Simulation summary

Compound	Symmetry	Method	Remark	Total magnetic moment [μB/formula unit]
Gd2PdSe4	I-42d	r²SCAN	-	0.00
PuOs2	P63/mmc	GGA-PBEsol	-	4.33
LiErTe2	I41/amd	r2SCAN+rVV10	4f moments left out	0.00
Mn3Pd4In	I4/mmm	GGA-PBEsol	not the ground state	12.98
BaRuO4	I41/amd	vdW-DF-cx	-	0.00
Sc3ZrO	Cm	r²SCAN	-	0.00
SrB2C4	Amm2	r²SCAN	-	0.00
Na2Be2O3	C2/m	r²SCAN	-	0.00
Yb-211 (BaYb2CuO5)	-	HSE06	in its own antiferromagnetic order	0.00
MgZn3O4	P3m1	r²SCAN	-	0.00
Sr3Ir4Ga4	I-43m	r²SCAN	-	0.00
MgCu2ZnO4	Pmm2	HSE06	another spin order may be lower	1.99
Sc4SnN3	P3m1	r²SCAN	-	0.00
Ca2GaTaO6	R-3	HSE06	-	0.00
CsCl-type NiO	-	N12-SX	not the ground state	2.00
HfMn2Hg3	P4/mmm	HLE17	-	0.00
Cu5O2(PO4)2	P-1	HSE06	-	0.00
Be3GePN5	Pna21	r²SCAN	-	0.00
Li4TaNb3O12	R3	HSE06	-	0.00
K3CaIrO6	R-3c	r²SCAN	-	2.00
Zr4C2O	C2/m	r2SCAN+rVV10	-	0.00
AcPdP	P-6m2	r²SCAN	-	0.00
HgMnCrF6	P42/mmc	GGA-PBE	-	7.78
YTiCu2	P4/mmm	r²SCAN	another spin order may be lower	0.75